Computed values

Mg2Ni2Ga [Immm] was studied in r2SCAN, where its volume per atom equals 15 Å³/atom.
Within r2SCAN, Au3 Pd1 Sr2 [Pmm2, no. 25] is found to have an unscreened Drude plasma frequency ħω_p of 4.56 eV, a smallest principal Drude plasma energy ħω_p of 3.71 eV, an energy of the lowest-lying plasmon of 6.87 eV, a solar-weighted absorptance of an optically thick sample of 51 %, a T_vis of a 10 nm film of 43 % and a spectral width of the hyperbolic regime of 0.00 eV.